Task: estimate the r²SCAN result for the (101) face of Pd2Ca2Sb (C2/c) (Pd-terminated, with Ca beneath).
Answer: surface energy 0.80 J/m2

Q: What does r2SCAN+rVV10 give for the (100) face of Zn2CdCa2Se5 (I-4m2)?
A: The surface energy is 0.51 J/m2.

Task: estimate the r²SCAN result for the (20-21) face of Zn2CaAs2 (P-3m1).
Answer: surface energy 0.65 J/m2

Q: What does PBEsol give for the (100) face of CrAlBeSe4 (Imma)?
A: The surface energy is 0.74 J/m2.

Task: estimate the r²SCAN result for the (001) face of SrO2 (I4/mmm) (O-terminated, with Sr beneath).
Answer: surface energy 0.32 J/m2

Q: What does r²SCAN give for the (100) surface of Cu2In9N8 (I-4m2)?
A: The surface energy is 1.40 J/m2.

Task: estimate the r²SCAN result for the (100) face of NiSr2H5 (I4mm) (slab thickness = 7.8 Å).
Answer: surface energy 0.77 J/m2

Task: estimate the r²SCAN result for the (112) face of Al5Ir3Os5Fe2Ta2ZrHf2 (C2) (without spin polarization) (remark: may be polar).
Answer: surface energy 3.02 J/m2

Q: What does r²SCAN give for the (100) surface of Ta2Sn (I4/mmm) (8.8 Å film)?
A: The surface energy is 2.30 J/m2.

Task: estimate the r²SCAN result for the (1-10) face of BiYCaSrO6 (P-1).
Answer: surface energy 1.17 J/m2

Task: estimate the r²SCAN result for the (001) surface of BeZnGa4SnGeP8 (P-421m) (remark: may be polar).
Answer: surface energy 1.13 J/m2

Q: What does HSE06 give for the (11-20) surface of Zr2BTe (P63/mmc) (5.4 Å film) (remark: doubtful: it includes the strain energy of another functional's geometry)?
A: The surface energy is 1.92 J/m2.

Task: estimate the r²SCAN result for the (0001) surface of PdAuBi2 (P-3m1) (ending in half a plane of Au over Bi).
Answer: surface energy 0.80 J/m2

Task: estimate the r2SCAN+rVV10 result for the (100) face of BeSiP2 (Pna21).
Answer: surface energy 1.23 J/m2

Task: estimate the r2SCAN+U+rVV10 result for the (111) surface of ZnMoO4 (P2/c).
Answer: surface energy 0.84 J/m2

Q: What does r²SCAN give for the (111) face of NiCoSi2 (P21/m) (without spin polarization)?
A: The surface energy is 2.10 J/m2.

Task: estimate the optB88-vdW result for the (110) face of ordered Hf0.25Zr0.5Ti0.25N (P4mm) (slab thickness = 6.7 Å) (remark: doubtful: it includes the strain energy of another functional's geometry).
Answer: surface energy 1.71 J/m2

Q: What does r²SCAN give for the (100) face of InAuY2 (P4/mmm) (terminated by half a plane of Y, with AuIn beneath)?
A: The surface energy is 1.35 J/m2.

Task: estimate the r²SCAN result for the (010) face of CdCu2SiSeS3 (Cm) (Cu-terminated, with S beneath).
Answer: surface energy 0.59 J/m2

Q: What does r²SCAN give for the (001) face of InPt2Sr2 (C2/c) (terminated by half a plane of In, with Sr beneath)?
A: The surface energy is 0.89 J/m2.

Task: estimate the r²SCAN result for the (211) face of Si7C (P-43m).
Answer: surface energy 1.23 J/m2

Q: What does r2SCAN+rVV10 give for the (100) face of HfSrS4 (P21)?
A: The surface energy is 0.67 J/m2.

Task: estimate the PBEsol result for the (0001) face of Hf6InN4 (R-3m).
Answer: surface energy 1.71 J/m2

Q: What does r²SCAN give for the (40-1) surface of AlNbO3 (C2/m)?
A: The surface energy is 1.87 J/m2.

Task: estimate the r²SCAN result for the (111) face of CaBe2Ge2-type Ni2LaAs2 (without spin polarization).
Answer: surface energy 1.06 J/m2

Task: estimate the r2SCAN+rVV10 result for the (001) face of Be2SiAs2Te (I-4m2).
Answer: surface energy 1.08 J/m2

Q: What does r2SCAN+rVV10 give for the (100) face of CuCa2 (Pnma) (terminated by half a plane of Ca, with half a plane of Ca and Cu beneath)?
A: The surface energy is 0.66 J/m2.

Q: What does r²SCAN give for the (102) face of NbGe2 (Pnma)?
A: The surface energy is 1.32 J/m2.

Task: estimate the r²SCAN result for the (112) surface of Sr3Mg7Ga4 (C2/m).
Answer: surface energy 0.74 J/m2

Q: What does r²SCAN give for the (001) surface of K2U3O8(IO3)4 (P-1)?
A: The surface energy is 0.32 J/m2.

Q: What does r²SCAN give for the (01-13) face of Cd2MgO3 (P-3m1)?
A: The surface energy is 1.00 J/m2.

Task: estimate the r2SCAN+rVV10 result for the (010) surface of CdBeTe2 (Pna21).
Answer: surface energy 0.41 J/m2